Computed values

Compound; Symmetry; Theory; Absorption of a small sphere in water (400 to 700 nm) [μm²/μm³]; Absorption of a small sphere in water (700 to 1350 nm) [μm²/μm³]
tetragonal Y₅Ru₄Ga; P4/mmm; r2SCAN; 17; 7.8
hexagonal Ru₃Rh; P-6m2; r2SCAN; 5.5; 2.5
CaZn3; R-3m; r2SCAN; 22; 3.0
orthorhombic DyAl; Pbcm; r2SCAN; 17; 4.6
orthorhombic LaY₂Mg₃RhIr₂; Amm2; r2SCAN; 15; 4.7
Y2NiAuGa4; Amm2; r2SCAN; 13; 4.2
hexagonal ZrTa₂B₆; P6/mmm; r2SCAN; 23; 3.4
Ta6Ru5Rh; C2/m; r2SCAN; 8.0; 3.8
orthorhombic BaInGe₂; Pnma; r2SCAN; 13; 5.1
trigonal Y₂Au₆Ga; P-3m1; r2SCAN; 27; 3.6
orthorhombic ZnGa₄Al₅; Pmmm; r2SCAN; 2.0; 0.81
Sc4Mg3In; I4/mmm; r2SCAN; 22; 5.8